Formula, Symmetry, Theory, Result
Pt7Zn2, P-31m, DFT-r2SCAN, cell volume (9 atoms) 133.8 Å³; volume per atom 14.86 Å³
GeS2-II, -, r²SCAN+D3(BJ), volume of the conventional unit cell 278.6 Å³; number of atoms in the cell 12
Ba2In2Se5, Pbca, DFT-r2SCAN, unit cell volume 2274 Å³; number of formula units Z 8; volume per atom 31.59 Å³
VSnAs2, P21/m, r²SCAN+rVV10, unit cell volume 1614 Å³; number of atoms in the cell 80
ZnAsS, Pnma, DFT (LDA), volume of the unit cell (Z = 4) 255.5 Å³
Ca2LaPtGe2, Pnma, DFT-r2SCAN, conventional cell volume 621.4 Å³; number of atoms in the cell 24
CoWP, Pnma, DFT-PBEsol, conventional cell volume (12 atoms) 142.3 Å³
Lu2PtSn, Fm-3m, DFT-PBE, unit cell volume 364.3 Å³; number of formula units Z 4
Sr2AgAuP2, P-6m2, DFT-r2SCAN, conventional cell volume (6 atoms) 139.3 Å³
DyFe6Ga6, Immm, DFT-r2SCAN, unit cell volume 368.2 Å³; number of atoms in the cell 26; volume per atom 14.16 Å³
Th3C2Br, P63/mmc, DFT-r2SCAN, unit cell volume 268.0 Å³; number of atoms in the cell 12
A15 V3Ge, Pm-3n, DFT-PBE, conventional cell volume 108.5 Å³; number of formula units Z 2; volume per atom 13.56 Å³
RhCu2Al4, Cmmm, DFT-r2SCAN, volume of the unit cell (Z = 2) 199.4 Å³
orthorhombic CaBr2, -, DFT-HSE06, cell volume 200.6 Å³; number of atoms in the cell 6
In3BN4, Cm, GFN1-xTB (tight binding), cell volume (Z = 2) 229.0 Å³; volume per atom 14.31 Å³
In2BN3, P63mc, BLYP, cell volume 162.5 Å³; number of formula units Z 2